compound; symmetry; functional; conventional cell volume (Z = 2) [Å³]
intermetallic CoIr₅Al₆; Cmmm; DFT (r2SCAN); 315.8